Simulation summary

trigonal Sc3PtZn2 (space group P-3m1) by PET-OMat-S (machine-learned potential) → unit cell volume (Z = 1) 110.5 Å³
CsCl-type ruthenium aluminide by PBE → unit cell volume (2 atoms) 27.11 Å³
monoclinic Sb2Ga2S5Se (space group C2) by HSE06 → unit cell volume 531.4 Å³, number of formula units Z 2
tetragonal BaMg2In2 (space group I4/mmm) by r2SCAN → unit cell volume (10 atoms) 298.5 Å³
chalcopyrite cadmium tin arsenide by SCAN → unit cell volume (16 atoms) 451.4 Å³
rhombohedral Cd4Se3Te (space group R3m) by PBEsol → unit cell volume (hexagonal axes) 709.7 Å³, number of formula units Z 3
Ga4TeSeS2 (space group P3m1) by MACE-MPA-0+D3(BJ) (machine-learned potential) → unit cell volume (8 atoms) 190.8 Å³
orthorhombic potassium dimolybdate (K2Mo2O7) (space group Cmce) by r2SCAN → unit cell volume (Z = 8) 1508 Å³, volume per atom 17.14 Å³
orthorhombic PbFeO(BO3) (space group Pnma) by r2SCAN+U+rVV10 → unit cell volume 347.5 Å³, number of atoms in the cell 28
orthorhombic CePt (space group Cmcm) by SCAN → unit cell volume (Z = 4) 185.2 Å³, volume per atom 23.15 Å³
hexagonal Hf3Rh2In3 (space group P-62m) by r2SCAN → unit cell volume 156.7 Å³, number of atoms in the cell 8
monoclinic Ti6CoRu7Al2 (space group C2) by PET-OMat-S (machine-learned potential) → unit cell volume (32 atoms) 453.5 Å³
orthorhombic V3B4 (space group Immm) by PBEsol → unit cell volume 116.7 Å³, number of formula units Z 2
BiAsTeSe2 (space group R3m) by HSE06+D3 → unit cell volume (hexagonal axes, Z = 3) 385.5 Å³
rhombohedral ZnHg3Te4 (space group R3m) by r2SCAN+D4 → unit cell volume (hexagonal axes) 798.5 Å³, number of formula units Z 3, volume per atom 33.27 Å³
cubic AlIn3 (space group Pm-3m) by PBE → unit cell volume 101.3 Å³, number of atoms in the cell 4
monoclinic C7F5N (space group Pc) by r2SCAN+D3(BJ) → unit cell volume 328.7 Å³, number of atoms in the cell 26
InSbTe3 (space group R3m) by PBE+D3(BJ) → unit cell volume (hexagonal axes, 15 atoms) 461.9 Å³, volume per atom 30.79 Å³
SrO (space group R3m) by r2SCANh → unit cell volume (hexagonal axes) 327.2 Å³, number of atoms in the cell 18
trigonal Ag2RhO2F (space group P-3m1) by optB88-vdW → unit cell volume 78.42 Å³, number of atoms in the cell 6
trigonal In3GaN3Sb (space group P3m1) by r2SCAN+rVV10 → unit cell volume (Z = 1) 147.0 Å³, volume per atom 18.37 Å³
rhombohedral silver niobate (AgNbO3) (space group R3c) by BLYP → unit cell volume (hexagonal axes, 30 atoms) 396.2 Å³
Zr2MoN (space group P63/mmc) by r2SCAN → unit cell volume (Z = 2) 127.7 Å³, volume per atom 15.96 Å³
trigonal Pt3SSe5 (space group P3m1) by PBE+D3(BJ) → unit cell volume 173.5 Å³, number of atoms in the cell 9, volume per atom 19.27 Å³
rhombohedral Cs3MgMn2Cl9 (space group R3m) by r2SCAN+U+rVV10 → unit cell volume (hexagonal axes, 45 atoms) 1223 Å³
rhombohedral TiHfCN (space group R-3m) by PBEsol → unit cell volume (hexagonal axes, Z = 6) 258.2 Å³, volume per atom 10.76 Å³
cubic cadmium selenide (space group F-43m) by PET-OMat-S (machine-learned potential) → unit cell volume 239.2 Å³, number of atoms in the cell 8
monoclinic Ca2ScAl2Se6 (space group C2) by PBEsol → unit cell volume (Z = 2) 508.3 Å³
cubic SiSn (space group Fm-3m) by GFN1-xTB (tight binding) → unit cell volume 157.1 Å³, number of formula units Z 4
Pd2AuCu3 (space group P4/mmm) by r2SCAN+rVV10 → unit cell volume 80.51 Å³, number of formula units Z 1
Hf2ZrSnO8 (space group I-42m) by PET-MAD-S 1.6 (machine-learned potential) → unit cell volume (24 atoms) 271.0 Å³
V4Mo2Ga3C3 (space group C2/c) by r2SCAN → unit cell volume 587.5 Å³, number of formula units Z 4